{"compound": "InZn2Au2AgY3", "space_group": "Amm2, no. 38", "method": "r²SCAN", "modulus of elasticity in shear [GPa]": 32.1, "elastic modulus (E) [GPa]": 85.9, "Poisson's ratio": 0.34, "volumetric mass density [g/cm3]": 8.75, "B [GPa]": 88.3, "universal anisotropy index A^U": 1.3}